First-principles data

* CsCl-type LuAu, +3% isotropic strain within the (001) plane: PBE+D3(BJ) (remark: doubtful) E_strained − E_unstrained 17.48 meV atom⁻¹
* TaZr2C2N [P3m1]: DFT (r2SCAN) K0 265 GPa
* Y2PSe [R-3m]: phonons alone in r²SCAN, at 300 K mean free path of conduction electrons at 300 K with the r2SCAN meta-GGA 10.1 nm
* WAlB [Cmcm]: DFT (r2SCAN) D_calc 10.64 g/cm³, decomposition energy (negative if stable) -20 meV atom⁻¹, cohesive energy 6.24 eV per atom, electronic density of states at the Fermi level N(EF) 0.19 per eV per atom